Calculated properties

A15 Zr3Au [No. 223] / r2SCAN+rVV10 / cohesion energy 5.82 eV per atom
A15 Nb3Au / r2SCAN+rVV10 / cohesion energy 6.16 eV per atom
La4InSbS9 [No. 92] / r²SCAN / cohesion energy 5.03 eV per atom
In4Se3 [No. 58] / r2SCAN+rVV10 / cohesion energy 3.22 eV per atom
Rb2CuVS4 [No. 70] / r²SCAN / cohesion energy 3.95 eV per atom
orthorhombic Cu2CdGeS4 / r2SCAN+rVV10 / cohesion energy 3.76 eV per atom
tetragonal TlS [No. 140] / r²SCAN / cohesion energy 2.83 eV per atom
SrGa2O4 [P21/c] / r²SCAN / cohesion energy 5.15 eV per atom